DFT results

formula & symmetry & observed & theory & phonon entropy S$_{ph}$(50 K) [J/(mol K)] & phonon entropy S$_{ph}$(100 K) [J/(mol K)] & phonon entropy S$_{ph}$(200 K) [J/(mol K)] & phonon entropy S$_{ph}$(298 K) [J/(mol K)] & phonon entropy S$_{ph}$(600 K) [J/(mol K)] & phonon entropy S$_{ph}$(1000 K) [J/(mol K)] \\
\hline
Au$_2$O$_3$ & Fdd2, orthorhombic & standard entropy = 125.5 J/(mol K) (298 K) & r2SCAN & 11.0 & 33.0 & 73.5 & 107.5 & 182.0 & 243.0 \\
Cs2NaVO4 & P21/m & - & r2SCAN & 39.2 & 95.2 & 181.6 & 243.2 & 367.2 & 464.8 \\
BaLa$_2$O$_{14}$Te$_5$ & C2/c, monoclinic & - & r2SCAN & 68 & 191 & 405 & 568 & 906 & 1175 \\
HIO3 & P212121 & standard entropy = 118 J/(mol K) & r²SCAN+rVV10 & 9.5 & 28.5 & 65.0 & 95.0 & 161.0 & 216.5 \\
perovskite BiO$_3$Rh & - & - & r2SCAN & 12.0 & 35.5 & 81.0 & 118.5 & 196.0 & 257.5 \\
Cu$_2$O$_3$ & R$\bar{3}$c, rhombohedral & - & r2SCAN & 2.0 & 13.5 & 48.5 & 82.0 & 157.0 & 218.0 \\
SSeSi & Ima2, orthorhombic & - & r²SCAN+rVV10 & 15.0 & 34.5 & 66.0 & 89.4 & 137.1 & 174.3 \\
ilmenite-type O$_3$SbTl & R$\bar{3}$, rhombohedral & - & r²SCAN+rVV10 & 22.0 & 48.5 & 92.5 & 128.0 & 203.5 & 264.5 \\
DyCrO4 & I4122 & - & r²SCAN+U & 7.8 & 31.8 & 82.2 & 123.6 & 211.8 & 283.8 \\
Ba$_2$BiO$_6$Ta & R$\bar{3}$, rhombohedral & - & r2SCAN & 45 & 114 & 225 & 306 & 466 & 590 \\
Ba$_2$F$_8$Sr & C2/m, monoclinic & - & r2SCAN & 34 & 112 & 250 & 346 & 530 & 669 \\
CrInO$_3$ & R$\bar{3}$, rhombohedral & - & r²SCAN+U & 4.0 & 17.0 & 52.5 & 85.5 & 160.0 & 220.5 \\
F$_4$NiSn & P$\bar{1}$, triclinic & - & r²SCAN+U & 16.2 & 49.8 & 114.6 & 163.8 & 261.6 & 336.0 \\
BaMg5As4 & P-3m1 & - & r2SCAN & 33 & 110 & 240 & 330 & 498 & 624 \\
Na$_{2}$CoS$_{2}$ & Ibam, #72 & - & r2SCAN & 16.0 & 53.5 & 118.0 & 163.0 & 247.0 & 310.0 \\
AgCuCdGeSe4 & I-4 & - & r²SCAN+rVV10 & 61.6 & 139.2 & 252.8 & 327.2 & 464.0 & 564.8 \\
AgCu2PSe4 & I-42m & - & r2SCAN & 54.4 & 128.0 & 237.6 & 310.4 & 445.6 & 546.4 \\
Mg2Cd3Se5 & I-4m2 & - & r²SCAN+rVV10 & 67 & 158 & 295 & 386 & 555 & 682 \\
F$_5$V & Pnma, orthorhombic & - & r²SCAN+rVV10 & 20.4 & 50.4 & 104.4 & 146.4 & 236.4 & 309.0 \\
KFeMo2O8 & C2/c & - & r²SCAN+U & 34 & 94 & 202 & 286 & 462 & 606 \\
L12 TaRh3 & Pm-3m & - & r2SCAN & 8.4 & 38.8 & 92.4 & 128.8 & 196.8 & 247.2 \\
Ag$_6$F$_{12}$Mn & R$\bar{3}$, rhombohedral & - & r²SCAN+U & 108 & 258 & 488 & 652 & 965 & 1203 \\
HfMnO$_3$ & R$\bar{3}$, rhombohedral & - & r²SCAN+U & 7.5 & 27.0 & 70.0 & 106.0 & 182.5 & 244.0 \\
F$_5$GeSb & P1, triclinic & - & r²SCAN+rVV10 & 33.6 & 81.9 & 161.7 & 219.8 & 332.5 & 420.0 \\
monoclinic perovskite BiO$_3$Sc & - & - & r2SCAN & 12.0 & 34.5 & 78.5 & 115.5 & 193.0 & 254.5 \\
Al$_2$Bi$_2$O$_7$Sr & R32, rhombohedral & - & r2SCAN & 38 & 98 & 200 & 282 & 458 & 604 \\
CaF$_{12}$Nb$_2$ & C2, monoclinic & - & r²SCAN+rVV10 & 51 & 138 & 286 & 400 & 633 & 818 \\
CrO$_8$P$_2$Sn & P2$_1$/m, monoclinic & - & r²SCAN+U & 12 & 48 & 127 & 196 & 358 & 497 \\
CuIn$_{2}$AsS$_{2}$ & I$\bar{4}$m2, #119 & - & r2SCAN & 35.4 & 84.6 & 163.2 & 217.2 & 318.0 & 393.6 \\
KMnF4 & P21/c & - & r²SCAN+U & 14.4 & 48.6 & 112.8 & 160.8 & 256.2 & 330.6 \\
AuCuF$_4$ & P$\bar{1}$, triclinic & - & r2SCAN & 24.0 & 61.8 & 127.8 & 177.0 & 274.2 & 348.6 \\
Ba$_2$O$_3$Sr & Fddd, orthorhombic & - & r2SCAN & 22.2 & 69.0 & 146.4 & 199.8 & 300.6 & 376.2 \\